DFT results

LuZn₂SbSO₅ (space group #1)
functional: DFT-r2SCAN
volume of the unit cell: 130.2 Å³
number of formula units Z: 1
volume per atom: 13.02 Å³

ZrTi₃O₈ (space group #65)
functional: DFT (LDA)
unit cell volume: 255.3 Å³
number of formula units Z: 2

LiVPO₄ (space group #91)
functional: r2SCAN+U
unit cell volume: 261.0 Å³
number of atoms in the cell: 28

Ba2CaTi3F18 (space group Immm)
functional: PET-MAD-S 1.6 (machine-learned potential)
cell volume (48 atoms): 990.2 Å³

RuWO₅ (space group #51)
functional: DFT-r2SCAN
unit-cell volume (Z = 2): 181.3 Å³
volume per atom: 12.95 Å³

Ta8Si3C (space group P422)
functional: MACE-MPA-0 (machine-learned potential)
volume of the unit cell: 186.5 Å³
number of atoms in the cell: 12
volume per atom: 15.54 Å³

MgHfAuZn (space group #216)
functional: PET-OMat-S (machine-learned potential)
cell volume (Z = 4): 290.0 Å³
volume per atom: 18.13 Å³

GdPd2Sn (space group Fm-3m)
functional: DFT-r2SCAN
unit cell volume: 313.6 Å³
number of formula units Z: 4
volume per atom: 19.60 Å³

Cs₂FeGeTe₄ (space group #5)
functional: DFT-r2SCAN
unit cell volume (16 atoms): 666.2 Å³

SrPdO2 (space group P4/mmm)
functional: DFT-PBE
unit cell volume: 59.32 Å³
number of formula units Z: 1

K₂BaPdV₂O₈ (space group #2)
functional: r2SCAN+rVV10
unit-cell volume: 216.4 Å³
number of atoms in the cell: 14

LaAl₂Si₂ (space group #164)
functional: DFT-HSE06
cell volume V (5 atoms): 108.2 Å³